Computed values

According to HSE06, Nb$_3$SeS$_3$ (space group P6$_3$/m) has a calculated electronic band gap of 0.00 eV.